ScPdZn3 (Pm-3m, #221) was studied in r2SCAN, where its unit cell volume equals 240.9 Å³, its number of formula units Z equals 3 and its volume per atom equals 16.06 Å³.
Within r2SCAN, Mg2PtSi2 (C2/m, #12) is found to have a cell volume V (20 atoms) of 342.0 Å³.
HgCdSTe (R3m, #160) was studied in HSE06, where its volume of the unit cell (hexagonal axes) equals 365.0 Å³ and its number of formula units Z equals 3.
Pb2TiO3 (P4/mmm, #123) was studied in r²SCAN+U+rVV10, where its conventional cell volume equals 205.3 Å³ and its number of atoms in the cell equals 12.
Sn4As2Se (R-3m, #166) was studied in r²SCAN+rVV10, where its unit cell volume (hexagonal axes) equals 539.1 Å³ and its number of atoms in the cell equals 21.
Within r²SCAN+D4, HgAsO3 (P-31m, #162) is found to have a unit-cell volume of 155.9 Å³ and a number of atoms in the cell of 10.
Within r2SCAN, UPdAs (P-3m1, #164) is found to have a volume of the unit cell of 125.3 Å³ and a number of formula units Z of 2.
Within PBE, double perovskite Ba2ScNbO6 (Fm-3m) is found to have a unit cell volume (Z = 4) of 569.6 Å³.
Sc4InSnC2 (P-6m2) was studied in PBEsol, where its unit-cell volume (Z = 1) equals 143.2 Å³.
Pt7Ag6 (R-3m, #166) was studied in PET-OMat-S (machine-learned potential), where its unit cell volume (hexagonal axes, 39 atoms) equals 681.5 Å³.
Within SevenNet-0 (machine-learned potential), BaTiRuAs2 (I-4m2, #119) is found to have a unit cell volume of 223.9 Å³ and a number of atoms in the cell of 10.
TlCaAsCl6 (P312) was studied in r²SCAN+rVV10, where its unit-cell volume (9 atoms) equals 268.5 Å³ and its volume per atom equals 29.83 Å³.
BaLa2O4 (Fd-3m, #227) was studied in r2SCAN, where its volume of the unit cell equals 1155 Å³, its number of atoms in the cell equals 56 and its volume per atom equals 20.62 Å³.
MgGe2Se5 (C222_1, #20) was studied in r²SCAN+rVV10, where its volume of the conventional unit cell equals 4301 Å³ and its number of atoms in the cell equals 160.
Within rev-vdW-DF2, CrAlC (R-3m) is found to have a volume of the conventional unit cell (hexagonal axes) of 187.0 Å³ and a number of atoms in the cell of 18.
Within r²SCANh, Ag15CuGa8B8O32 (I-4, #82) is found to have a cell volume (Z = 2) of 1417 Å³.